First-principles data

| formula | space group | case | theory | static ε_r |
|---|---|---|---|---|
| Ca4Bi2O | I4/mmm | - | r2SCAN and r2SCAN+rVV10 | 26 |
| Al3InS6 | Cm | +3% biaxial strain in the (001) plane | r2SCAN | 7 |
| alpha-sodium alanate | - | - | r2SCAN | 8 |
| C8H6I4 | P-1 | - | r2SCAN+D4 | 4 |